Calculated properties

A S vacancy ($\mathrm{V_{S}}$) in rock salt calcium sulphide (optimal growth conditions for forming the defect) was studied in r²SCAN with HSE06 band edges (remark: further charges may be stable), where its defect formation energy with E$_F$ halfway between the VBM and CBM equals -0.63 eV.
Within r²SCAN+rVV10 with HSE06 band edges, a F substitutional on Br ($\mathrm{F_{Br}}$) in Nb$_4$CsBr$_{11}$ [Pmma, no. 51] (Wyckoff 2f, x = 0.25, y = 0.5, z = 0.58, most favourable chemical potentials for this defect) is found to have a defect formation energy with E$_F$ halfway between the VBM and CBM of 0.67 eV.
The Dy self-interstitial in triclinic DyPSe3S [P-1] (optimal growth conditions for forming the defect) was studied in r²SCAN+rVV10 with HSE06 band edges (remark: further charges may be stable), where its defect formation energy with E$_F$ halfway between the VBM and CBM equals 2.52 eV.
Within r²SCAN with HSE06 band edges, a F substitutional on Se ($\mathrm{F_{Se}}$) in Ga$_3$Cu$_3$SiSe$_8$ [P$\bar{4}$, no. 81] (Wyckoff site 4h, x = 0.25, y = 0.25, z = 0.39, growth conditions giving the lowest defect formation energy) is found to have a defect formation energy with E$_F$ halfway between the VBM and CBM of 1.56 eV.
A S vacancy ($\mathrm{V_{S}}$) in SnAg$_2$BaSeS$_3$ [P1, no. 1] (1a site (0.56, 0.65, 0.48), most favorable growth conditions for the defect) was studied in r²SCAN+rVV10 with HSE06 band edges (remark: further charges may be stable), where its defect formation energy with E$_F$ halfway between the VBM and CBM equals 1.00 eV.
Within r²SCAN+rVV10 with HSE06 band edges, the H interstitial ($\mathrm{H_{i}}$) in Ta$_2$Sb$_2$S$_7$ [Imm2, no. 44] (optimal growth conditions for forming the defect) (remark: further charges may be stable) is found to have a defect formation energy with E$_F$ halfway between the VBM and CBM of 0.89 eV.
Within r²SCAN with HSE06 band edges, a F substitutional on S ($\mathrm{F_{S}}$) in Y$_4$Si$_2$O$_7$S$_3$ [I4$_1$/amd, no. 141] (4a site (0, 0.75, 0.12), most favorable growth conditions for the defect) is found to have a defect formation energy with E$_F$ halfway between the VBM and CBM of -0.09 eV.
Within r²SCAN+rVV10 with HSE06 band edges, a Te substitutional on I ($\mathrm{Te_{I}}$) in PbNa$_2$I$_4$ [Cmmm, no. 65] (4g (0.24, 0, 0), in the defect's most favourable growth limit) is found to have a defect formation energy with E$_F$ halfway between the VBM and CBM of 0.87 eV.
Si on Al's site in CuAlSeS [I212121] (in the growth that favours it most) was studied in r²SCAN with HSE06 band edges (remark: further charges may be stable), where its defect formation energy with E$_F$ halfway between the VBM and CBM equals 0.92 eV.
Within r²SCAN with HSE06 band edges, interstitial H in K2Ag4S3 [C2/m] (in the growth that favours it most) (remark: further charges may be stable) is found to have a defect formation energy with E$_F$ halfway between the VBM and CBM of 1.10 eV.
Within r²SCAN with HSE06 band edges, a Li substitutional on Mg ($\mathrm{Li_{Mg}}$) in MgZn$_2$As$_2$O$_8$ [P2$_1$/c, no. 14] (optimal growth conditions for forming the defect) (remark: further charges may be stable) is found to have a defect formation energy with E$_F$ halfway between the VBM and CBM of 1.38 eV.
Within r²SCAN+rVV10 with HSE06 band edges, Li on Hg's site in HgCd2Se3 [Cc] (in the growth that favours it most) is found to have a defect formation energy with E$_F$ halfway between the VBM and CBM of 0.41 eV.
Within r²SCAN with HSE06 band edges, O vacancy in MgZn3O4 [Pmn21] (site 2a at 0 0.17 0.62, in the growth that favours it most) (remark: further charges may be stable) is found to have a defect formation energy with E$_F$ halfway between the VBM and CBM of 0.60 eV.
Within r²SCAN with HSE06 band edges, a B substitutional on Ge ($\mathrm{B_{Ge}}$) in BaSi2-type barium digermanide (position 8d, fractional coordinates 0.19, 0.06, 0.65, growth limit with the lowest E$_{form}$ for this defect) is found to have a defect formation energy with E$_F$ halfway between the VBM and CBM of 2.37 eV.
Antisite Sm on the Sr sublattice ($\mathrm{Sm_{Sr}}$) in double perovskite SmSr$_2$SbO$_6$ (optimal growth conditions for forming the defect) was studied in r²SCAN with HSE06 band edges, where its defect formation energy with E$_F$ halfway between the VBM and CBM equals 0.16 eV.
An O interstitial ($\mathrm{O_{i}}$) in CdCa$_9$O$_{10}$ [C2/m, no. 12] (optimal growth conditions for forming the defect) was studied in r²SCAN with HSE06 band edges, where its defect formation energy with E$_F$ halfway between the VBM and CBM equals 2.42 eV.
A N substitutional on Te ($\mathrm{N_{Te}}$) in RuAsTe [P2$_1$/c, no. 14] (optimal growth conditions for forming the defect) was studied in r²SCAN with HSE06 band edges, where its defect formation energy with E$_F$ halfway between the VBM and CBM equals 4.71 eV.
Al on Ti's site in Hf3TiO8 [I-42m] (in the growth that favours it most) was studied in r²SCAN with HSE06 band edges (remark: further charges may be stable), where its defect formation energy with E$_F$ halfway between the VBM and CBM equals -0.05 eV.
Sr vacancy in SrMgSi [Pnma] (in the growth that favours it most) was studied in r²SCAN with HSE06 band edges, where its defect formation energy with E$_F$ halfway between the VBM and CBM equals 1.61 eV.
Interstitial Sr in SrSc2S4 [Pnma] (in the growth that favours it most) was studied in r²SCAN with HSE06 band edges (remark: further charges may be stable), where its defect formation energy with E$_F$ halfway between the VBM and CBM equals 2.92 eV.
A Te substitutional on Sb ($\mathrm{Te_{Sb}}$) in half-Heusler CoHfSb (optimal growth conditions for forming the defect) was studied in r²SCAN with HSE06 band edges (remark: further charges may be stable), where its defect formation energy with E$_F$ halfway between the VBM and CBM equals 0.03 eV.
Within r²SCAN with HSE06 band edges, an Al vacancy ($\mathrm{V_{Al}}$) in Al$_{14}$Mg$_3$O$_{24}$ [Cm, no. 8] (Wyckoff site 4b, x = 0.0, y = 0.25, z = 0.38, growth conditions minimizing the defect formation energy) is found to have a defect formation energy with E$_F$ halfway between the VBM and CBM of 1.34 eV.
A Zn vacancy ($\mathrm{V_{Zn}}$) in ordered Cd$_{0.5}$Zn$_{0.5}$Se [I$\bar{4}$2d, no. 122] (optimal growth conditions for forming the defect) was studied in r²SCAN+rVV10 with HSE06 band edges (remark: further charges may be stable), where its defect formation energy with E$_F$ halfway between the VBM and CBM equals 1.45 eV.
A Sb vacancy ($\mathrm{V_{Sb}}$) in ordered In$_{0.25}$Al$_{0.75}$Sb [P$\bar{4}$3m, no. 215] (optimal growth conditions for forming the defect) was studied in r²SCAN+rVV10 with HSE06 band edges (remark: further charges may be stable), where its defect formation energy with E$_F$ halfway between the VBM and CBM equals 2.87 eV.
A Mo substitutional on Y ($\mathrm{Mo_{Y}}$) in Y$_3$Al$_5$O$_{12}$ garnet (optimal growth conditions for forming the defect) was studied in r²SCAN with HSE06 band edges, where its defect formation energy with E$_F$ halfway between the VBM and CBM equals 1.16 eV.
Within r²SCAN with HSE06 band edges, interstitial Rb in Rb2ZnH4 [Pnma] (in equilibrium with the phases into which the crystal would decompose) (remark: further charges may be stable) is found to have a defect formation energy with E$_F$ halfway between the VBM and CBM of 1.35 eV.
The H interstitial ($\mathrm{H_{i}}$) in Ga$_3$LaCaS$_7$ [P2$_1$, no. 4] (optimal growth conditions for forming the defect) was studied in r²SCAN with HSE06 band edges, where its defect formation energy with E$_F$ halfway between the VBM and CBM equals 1.00 eV.
Si on Cu's site in La3CuSiSe7 [P63] (in the growth that favours it most) was studied in r²SCAN+rVV10 with HSE06 band edges (remark: further charges may be stable), where its defect formation energy with E$_F$ halfway between the VBM and CBM equals 1.09 eV.
A Ba vacancy ($\mathrm{V_{Ba}}$) in In$_2$Ba$_4$Te$_2$Se$_5$ [P4/mbm, no. 127] (4g (0.15, 0.66, 0), in the defect's most favourable growth limit) was studied in r²SCAN+rVV10 with HSE06 band edges (remark: further charges may be stable), where its defect formation energy with E$_F$ halfway between the VBM and CBM equals 0.62 eV.
Within r²SCAN with HSE06 band edges, a N substitutional on S ($\mathrm{N_{S}}$) in ordered Mg$_{0.5}$Zn$_{0.5}$S [P$\bar{4}$m2, no. 115] (optimal growth conditions for forming the defect) is found to have a defect formation energy with E$_F$ halfway between the VBM and CBM of 1.81 eV.
Within r²SCAN with HSE06 band edges, a Li substitutional on Cd ($\mathrm{Li_{Cd}}$) in CdCu$_2$GeSe$_2$S$_2$ [Fmm2, no. 42] (optimal growth conditions for forming the defect) is found to have a defect formation energy with E$_F$ halfway between the VBM and CBM of 0.10 eV.
The H interstitial ($\mathrm{H_{i}}$) in ordered Ge$_{0.75}$Si$_{0.25}$O$_2$ [P3$_2$21, no. 154] (optimal growth conditions for forming the defect) was studied in r²SCAN with HSE06 band edges, where its defect formation energy with E$_F$ halfway between the VBM and CBM equals 0.46 eV.